{"formula": "MnNi6Al", "sg": "P4/mmm, no. 123", "xc": "MGGAC", "total spin moment [μB/formula unit]": 6.65}
{"formula": "Mn3Ga", "sg": "Pm-3m, no. 221", "xc": "DFT-PBEsol", "remark": "other calculations of this phase find no net moment", "net magnetisation [μB per formula unit]": 4.27}
{"formula": "Mn2Ge2STe3", "sg": "R3m, no. 160", "xc": "DFT (r2SCAN)", "remark": "not the ground state", "net moment per formula unit [μB]": 10.0}
{"formula": "Co3AgAl3", "sg": "I4mm, no. 107", "xc": "DFT-PBEsol", "remark": "another spin order may be lower", "magnetic moment per formula unit [μB]": 3.51}
{"formula": "V2ReBr8", "sg": "C2/m, no. 12", "xc": "r2SCAN+U", "net moment [μB/formula unit]": 0.00}
{"formula": "Sr3Lu4O9", "sg": "R32, no. 155", "xc": "DFT (r2SCAN)", "net moment per formula unit [μB]": 0.00}
{"formula": "Y4Ti4Pb3Ge", "sg": "I4mm, no. 107", "xc": "hybrid DFT (HSE06)", "remark": "another spin order may be lower", "total spin moment per formula unit [μB]": 2.66}
{"formula": "YAl3Se6", "sg": "P-1", "xc": "r2SCAN+rVV10", "magnetic moment [μB/formula unit]": 0.00}